DFT results

| compound | symmetry | method | result |
|---|---|---|---|
| Ba$_{2}$Mg$_{7}$F$_{18}$ (barium magnesium fluoride) | P-1, no. 2 | r2SCAN | highest polar LO phonon frequency 618 1/cm |
| NASICON-type KHf$_{2}$(PO$_{4}$)$_{3}$ | - | r2SCAN | one-dimensional rms displacement of K atoms at 0 K 0.075 Å; one-dimensional rms displacement of Hf atoms at 0 K 0.028 Å; one-dimensional rms displacement of P atoms at 0 K 0.039 Å; one-dimensional rms displacement of O atoms at 0 K 0.063 Å |